Computed values

We ran r²SCAN+rVV10 with HSE06 band edges on the Vac_C defect in C2H9BKN (P21/c, #14) (4e (0.35, 0.19, 0.96), μi from equilibrium with the host's decomposition phases) and found that its formation energy at the VBM for charge state 0 is 0.45 eV and its formation energy at the VBM for charge state -2 is 10.96 eV.
When the H_i defect in low cordierite Mg2Al4Si5O18 (at the chemical potential limit most favorable to the defect) is calculated with r²SCAN with HSE06 band edges, the formation energy at the VBM for charge state +1 is -1.90 eV, the formation energy at the VBM for charge state 0 is 2.96 eV and the formation energy at the VBM for charge state -1 is 7.42 eV.
We ran r²SCAN with HSE06 band edges on the Ge_Mg defect in MgGeTeO6 (P-31c, #163) (chemical potential limit: equilibrium with host decomposition phases) (remark: further charges may be stable) and found that its formation energy at the VBM for charge state +2 is -2.61 eV, its formation energy at the VBM for charge state +1 is 0.56 eV and its formation energy at the VBM for charge state 0 is 3.55 eV.
When Si on Ga's site in GaPSeS3 (P1) (in the growth that favours it most) is calculated with r²SCAN with HSE06 band edges, the formation energy at the VBM for charge state +1 is -0.68 eV and the formation energy at the VBM for charge state -1 is 4.29 eV.
When O on Te's site in InGeTe3 (R-3) (in the growth that favours it most) is calculated with r²SCAN+rVV10 with HSE06 band edges, the formation energy at the VBM for charge state +2 is 2.42 eV, the formation energy at the VBM for charge state 0 is 1.56 eV, the formation energy at the VBM for charge state -1 is 2.94 eV and the formation energy at the VBM for charge state -2 is 3.82 eV.
When Er on In's site in In2Si2O7 (C2/m) (in the growth that favours it most) is calculated with r²SCAN with HSE06 band edges, the formation energy at the VBM for charge state 0 is 0.09 eV.
When the N_S defect in ordered Hf0.75Zr0.25S2 (R-3m, #166) (Wyckoff site 18h, x = 0.17, y = 0.83, z = 0.09, growth conditions giving the lowest defect formation energy) is calculated with r²SCAN+rVV10 with HSE06 band edges, the formation energy at the VBM for charge state +1 is 2.06 eV, the formation energy at the VBM for charge state 0 is 2.01 eV and the formation energy at the VBM for charge state -1 is 2.04 eV.
When the N_Te defect in CaYCuTeSe2 (Cmcm, #63) (at the chemical potential limit most favorable to the defect) is calculated with r²SCAN+rVV10 with HSE06 band edges, the formation energy at the VBM for charge state 0 is 3.43 eV and the formation energy at the VBM for charge state -1 is 3.68 eV.
We ran r²SCAN with HSE06 band edges on the C_i defect in Al3BC3 (P63cm, #185) (at the chemical potential limit most favorable to the defect) and found that its formation energy at the VBM for charge state -3 is 9.74 eV and its formation energy at the VBM for charge state -4 is 13.24 eV.
When the Ga_S defect in chalcopyrite copper gallium disulfide (I-42d, #122) (at the chemical potential limit most favorable to the defect) is calculated with r²SCAN with HSE06 band edges, the formation energy at the VBM for charge state +2 is 1.81 eV, the formation energy at the VBM for charge state +1 is 1.31 eV, the formation energy at the VBM for charge state 0 is 2.30 eV, the formation energy at the VBM for charge state -1 is 3.89 eV and the formation energy at the VBM for charge state -2 is 6.29 eV.
When the Cl_O defect in gallium vanadate (C2/m, #12) (Wyckoff 4i, x = 0.14, y = 0, z = 1.0, growth conditions giving the defect its lowest formation energy) is calculated with r²SCAN with HSE06 band edges (remark: further charges may be stable), the formation energy at the VBM for charge state +1 is -0.60 eV and the formation energy at the VBM for charge state 0 is 1.89 eV.
We ran r²SCAN with HSE06 band edges on the Sc_Ni defect in Ni2Sc2O7 (Fd-3m, #227) (chemical potential limit: equilibrium with host decomposition phases) (remark: further charges may be stable) and found that its formation energy at the VBM for charge state 0 is 3.27 eV and its formation energy at the VBM for charge state -1 is 3.55 eV.
We ran r²SCAN with HSE06 band edges on the Vac_Cu defect in CuAu-type copper indium sulfide (at the chemical potential limit most favorable to the defect) and found that its formation energy at the VBM for charge state 0 is 0.78 eV and its formation energy at the VBM for charge state -1 is 0.84 eV.
When the Vac_Sn defect in Ca5Sn2As6 (Pbam, #55) (at the chemical potential limit most favorable to the defect) is calculated with r²SCAN+rVV10 with HSE06 band edges, the formation energy at the VBM for charge state -4 is 4.36 eV.
We ran r²SCAN+rVV10 with HSE06 band edges on interstitial H in HgCd2Te3 (Cmc21) (in the growth that favours it most) (remark: further charges may be stable) and found that its formation energy at the VBM for charge state +1 is 1.02 eV and its formation energy at the VBM for charge state -1 is 3.00 eV.
We ran r²SCAN+rVV10 with HSE06 band edges on Sb on Te's site in BiSiTe3 (P-31m) (in the growth that favours it most) (remark: further charges may be stable) and found that its formation energy at the VBM for charge state -1 is 0.95 eV.
We ran r²SCAN+rVV10 with HSE06 band edges on the Vac_Te defect in ordered GeTe0.5Se0.5 (Pm, #6) (at the chemical potential limit most favorable to the defect) (remark: further charges may be stable) and found that its formation energy at the VBM for charge state +2 is 1.68 eV and its formation energy at the VBM for charge state 0 is 1.87 eV.
We ran r²SCAN with HSE06 band edges on the Vac_O defect in Zr3SiO8 (I-42m, #121) (Wyckoff 8i, x = 0.2, y = 0.2, z = 0.42, growth conditions giving the defect its lowest formation energy) and found that its formation energy at the VBM for charge state +2 is -6.36 eV, its formation energy at the VBM for charge state +1 is -1.98 eV, its formation energy at the VBM for charge state 0 is 1.59 eV, its formation energy at the VBM for charge state -1 is 6.66 eV and its formation energy at the VBM for charge state -2 is 12.12 eV.
When the Sn_As defect in BeAs2 (C2/c, #15) (Wyckoff position 8f (0.24, 0.31, 0.25), at the chemical potential limit most favorable to the defect) is calculated with r²SCAN with HSE06 band edges, the formation energy at the VBM for charge state 0 is 1.61 eV and the formation energy at the VBM for charge state -1 is 1.64 eV.
When the As_Si defect in sodium silicide (C2/c, #15) (Wyckoff position 8f (0.06, 0.2, 0.69), at the chemical potential limit most favorable to the defect) is calculated with r²SCAN with HSE06 band edges, the formation energy at the VBM for charge state +1 is 0.35 eV, the formation energy at the VBM for charge state 0 is 1.31 eV and the formation energy at the VBM for charge state -1 is 2.78 eV.
We ran r²SCAN with HSE06 band edges on the Vac_O defect in CaGa4O7 (C2/c, #15) (4e (0, 0.46, 0.25), under optimal growth conditions for forming this defect) (remark: further charges may be stable) and found that its formation energy at the VBM for charge state +2 is -4.35 eV, its formation energy at the VBM for charge state +1 is -0.95 eV and its formation energy at the VBM for charge state 0 is 0.85 eV.
When the Al_Sn defect in Ruddlesden-Popper strontium orthostannate (I4/mmm, #139) (at the chemical potential limit most favorable to the defect) is calculated with r²SCAN with HSE06 band edges (remark: further charges may be stable), the formation energy at the VBM for charge state -1 is 2.13 eV.
We ran r²SCAN with HSE06 band edges on Al on Si's site in GeSi3O8 (P3221) (site 6c at 0.23 0.5 0.68, in the growth that favours it most) (remark: further charges may be stable) and found that its formation energy at the VBM for charge state +2 is 1.87 eV, its formation energy at the VBM for charge state 0 is 1.78 eV and its formation energy at the VBM for charge state -1 is 4.21 eV.
When C on O's site in two-layer pseudowollastonite (CaSiO3) (C2/c) (site 8f at 0.11 0.31 0.75, in the growth that favours it most) is calculated with r²SCAN with HSE06 band edges (remark: further charges may be stable), the formation energy at the VBM for charge state -2 is 12.49 eV.